Calculations on NaRhTe2 (space group No. 164) with optB86b-vdW yield a unit cell volume of 100.1 Å³ and a number of atoms in the cell of 4.

Calculations on Pb3Se2Te (space group No. 11) with DFT (PBEsol) yield a unit cell volume of 359.9 Å³ and a number of atoms in the cell of 12.

Calculations on YScSi2O7 (space group No. 5) with PET-MAD-S 1.6 (machine-learned potential) yield a unit cell volume (22 atoms) of 267.7 Å³.

With rigid-ion Morse (force field), we obtain for Li6ZnO4 (space group No. 137) a unit cell volume (Z = 2) of 199.6 Å³ and a volume per atom of 9.071 Å³.